DFT results

Cs1 K1 P1 Rb1 (P63mc, No. 186)
functional: r2SCAN
unit cell volume: 321.4 Å³
number of formula units Z: 2

N5 Nb1 W1 Zr1 (Pnma, No. 62)
functional: r2SCAN
conventional cell volume (Z = 4): 401.0 Å³

O3-NaCoO2
functional: r²SCAN+U
cell volume (hexagonal axes): 111.6 Å³
number of formula units Z: 3

Rb2NaLiZn2Se4 (C222)
functional: optB88-vdW
cell volume: 520.7 Å³
number of atoms in the cell: 20